ScCu2 (space group P6/mmm) was studied in SCAN, where its density of states within about 0.2 eV of the Fermi level equals 0.671 states/eV per atom and its mean Fermi velocity equals 4.829 10⁵ m/s.
Ni7SbP2 (space group I4/mmm) was studied in r2SCAN, where its electrons per atom (filled shells, P 3p) equals 3.9 and its band centre from the Fermi level (filled shells, P 3p) equals -5.83 eV.
NaLaSe2 (space group R-3m) was studied in DSH, where its calculated band gap equals 3.39 eV.
The point defect Er_Hg in Cu2HgSnSe3S (space group Cm) (at the defect's most favorable μ limit) was studied in r2SCAN with HSE06 band edges, where its formation energy with Fermi level at valence band top (charge +1) equals 0.88 eV and its formation energy with Fermi level at valence band top (charge 0) equals 1.28 eV.